Calculations on BaV2F12 (C2, No. 5) with r²SCAN+rVV10 yield a layer spacing in the crystal of 9.40 Å and a shortest contact between layers of 2.81 Å.